First-principles data

compound	symmetry	case	functional	remark	result
Er2NiAs2	P63/mmc	-	DFT-HSE06	-	ratio of a-axis electrical conductivity to relaxation time at 300 K without doping 100 ×10¹⁸ per Ω m s; ratio of a-axis electrical conductivity to relaxation time at 600 K without doping 110 ×10¹⁸ per Ω m s; ratio of a-axis electrical conductivity to relaxation time at 900 K without doping 120 ×10¹⁸ per Ω m s; intrinsic electrical conductivity in the c direction divided by the relaxation time at 300 K 49 ×10¹⁸ per Ω m s; intrinsic electrical conductivity in the c direction divided by the relaxation time at 600 K 47 ×10¹⁸ per Ω m s; intrinsic electrical conductivity in the c direction divided by the relaxation time at 900 K 44 ×10¹⁸ per Ω m s
Bi6MgO8(SO4)2	C2	-	DFT-r2SCAN	-	B/G 1.77; longitudinal wave velocity 3.43 km/s; sound velocity vT (shear mode) 1.95 km/s; Debye-averaged speed of sound 2.17 km/s; θD 264 K; κ_min 0.68 W/(m K)
Ca2Ir4Ge3As	P-4m2	-	DFT-r2SCAN	-	density of states at the Fermi energy 0.41 per eV per atom
NaCl-type americium monophosphide	-	(001) surface plane, slab thickness = 11.2 Å	PBEsol+SOC	-	magnetic moment 2.82 μB per atom
Cs4RbAuO2Te	P4/mmm, tetragonal	-	WC	doubtful: it includes the strain energy of another functional's geometry	formation energy -1.04 eV/atom
Na2MnCl6	R-3, rhombohedral	-	r2SCAN+U+rVV10	-	Vzz(Na) 0.44 ×10²¹ V/m²; asymmetry parameter of the electric field gradient at Na 0.00; magnitude of CQ(Na) 1.11 MHz; max. NQR freq. (Na) 0.554 MHz; Vzz(Mn) -0.039 ×10²¹ V/m²; asymmetry parameter of the electric field gradient at Mn 0.00
ZrAs2O7	C2/c	at 600 K	DFT-r2SCAN	-	lattice contribution to the thermal conductivity along a within one grain of size 100 nm 2.4 W/(m K); κL along b in a single 100 nm grain 1.7 W/(m K); intragrain lattice thermal conductivity along c for a grain size of 100 nm 2.4 W/(m K)
double perovskite LiLa2SbO6	-	-	DFT-r2SCAN	-	K0 98 GPa